DFT results

compound, space group, functional, net spin moment [Bohr magnetons per atom]
Th2CoAl3, R-3m, r²SCAN, 0.00
Lu2I3Cl3, R3, r²SCAN+rVV10, 0.00
orthorhombic BeBa2P2, No. 59, r²SCAN+rVV10, 0.00
orthorhombic Hf2BN, No. 63, GGA-PBE, 0.00